First-principles data

According to r²SCAN+rVV10, AcCeF₆ in #11 has a conventional cell volume of 228.6 Å³ and a number of formula units Z of 2. At the GGA-PBE level, 211 MAX phase AlNb₂C shows a conventional cell volume of 117.4 Å³, a number of atoms in the cell of 8 and a volume per atom of 14.68 Å³. At the MACE-MPA-0 (machine-learned potential) level, LiSe in #194 shows a conventional cell volume (8 atoms) of 158.6 Å³. According to SevenNet-0 (machine-learned potential), InIrHfMg in #216 has a conventional cell volume of 300.4 Å³ and a number of formula units Z of 4. At the r²SCAN level, Cu₄Y₃Si₄ in #59 shows a conventional cell volume of 379.1 Å³ and a number of atoms in the cell of 22. At the MACE-MPA-0 (machine-learned potential) level, Rh₂Ta in #12 shows a conventional cell volume of 92.47 Å³ and a number of atoms in the cell of 6. According to r²SCAN, TlMg₅ in #155 has a conventional cell volume (hexagonal axes, Z = 3) of 409.3 Å³. According to HSE06, FeZrScSi₂ in #12 has a conventional cell volume of 315.9 Å³ and a number of formula units Z of 4. At the r²SCAN level, Pr₅Si₃O₁₂N in #6 shows a conventional cell volume (42 atoms) of 576.7 Å³. According to SevenNet-0 (machine-learned potential), TaNb4 in I4/m has a conventional cell volume of 183.0 Å³ and a number of formula units Z of 2. According to HSE06, PtCd₂BaSi in #107 has a conventional cell volume of 238.8 Å³ and a number of atoms in the cell of 10. At the GGA-PBE level, MgLi₈Ge in #160 shows a conventional cell volume (hexagonal axes, 30 atoms) of 546.0 Å³. At the MACE-MPA-0 (machine-learned potential) level, CsGeO₆Cl in #149 shows a conventional cell volume (Z = 1) of 143.6 Å³. At the LAK level, BiGa₂Sr in #123 shows a conventional cell volume of 112.9 Å³ and a number of formula units Z of 1. At the GGA-PBEsol level, SnPb₃SeTe₂S in #5 shows a conventional cell volume (Z = 4) of 957.6 Å³. At the PET-OMAD-S+D3(BJ) (machine-learned potential) level, La₂GeI₂ in #12 shows a conventional cell volume of 336.6 Å³ and a number of atoms in the cell of 10. At the r²SCAN level, Ga₃Nb in #139 shows a conventional cell volume (8 atoms) of 125.4 Å³. According to PET-MAD-S 1.6 (machine-learned potential), Pd4Cu3Ag2 in Immm has a conventional cell volume (Z = 2) of 259.5 Å³ and a volume per atom of 14.42 Å³. At the r²SCAN+rVV10 level, C₂H₁₀MgN₈O₄ in #14 shows a conventional cell volume (50 atoms) of 440.5 Å³. At the r²SCAN level, MnSiTe₃ in #148 shows a conventional cell volume (hexagonal axes) of 887.4 Å³ and a number of formula units Z of 6. At the r²SCAN+rVV10 level, C₄₆H₂₆Cl₆ in #2 shows a conventional cell volume (Z = 1) of 862.7 Å³. According to r²SCAN, Si₂CGe in #122 has a conventional cell volume (16 atoms) of 238.3 Å³. At the r²SCAN level, Pt₈Co₂As in #123 shows a conventional cell volume (Z = 1) of 168.1 Å³. According to r²SCAN, ZrTiGe in P4/nmm has a conventional cell volume (6 atoms) of 109.4 Å³. At the GGA-PBEsol level, indium arsenide in #71 shows a conventional cell volume of 92.36 Å³ and a number of atoms in the cell of 4. At the r²SCAN level, Pt₄Ru in #166 shows a conventional cell volume (hexagonal axes, Z = 6) of 448.5 Å³. At the r²SCAN level, YLa₅Ca₂ in #139 shows a conventional cell volume (Z = 2) of 611.5 Å³ and a volume per atom of 38.22 Å³. According to SevenNet-0 (machine-learned potential), CuAlCo₅ in #107 has a conventional cell volume of 158.5 Å³ and a number of atoms in the cell of 14. According to GGA-PBEsol, HfAl₂BaO₆ in #44 has a conventional cell volume of 217.9 Å³, a number of atoms in the cell of 20 and a volume per atom of 10.89 Å³. At the r²SCAN+rVV10 level, Ni₆SbTe₂ in #119 shows a conventional cell volume (Z = 2) of 284.0 Å³. According to r²SCAN, Zr4NiN2 in Cmcm has a conventional cell volume (Z = 4) of 421.4 Å³. According to SevenNet-l3i5 (machine-learned potential), platinum silicide in #186 (remark: doubtful: it relaxed to a cell whose proportions differ from the given one's by over 8%) has a conventional cell volume of 75.01 Å³, a number of formula units Z of 2 and a volume per atom of 18.75 Å³.